Simulation summary

Q: What does r2SCAN+U give for CrV(P2O7)2 in P1 (remark: without scattering by spins)?
A: The lattice thermal conductivity along a at 600 K by the Boltzmann equation in r2SCAN+U is 2.64 W/(m K), the lattice thermal conductivity along b at 600 K by the Boltzmann equation in r2SCAN+U is 2.17 W/(m K), the lattice thermal conductivity along c at 600 K by the Boltzmann equation in r2SCAN+U is 1.82 W/(m K), the lattice thermal conductivity in its best direction at 600 K by the Boltzmann equation in r2SCAN+U is 2.73 W/(m K) and the mean lattice thermal conductivity with one isotope of each element at 600 K by the Boltzmann equation in r2SCAN+U is 2.15 W/(m K).